[r2SCAN+U] RaMn(AsO₄)₂ (C2/m, No. 12): electron DOS effective mass = 16 m0, conduction band effective density of states Nc at 300 K = 1.6e+21 per cm³, energy offset of the next same-spin conduction band = 0.02 eV, mh* = 6.4 m0, density-of-states mass md* for holes = 10 m0, effective density of states for holes at T = 300 K = 8.2e+20 per cm³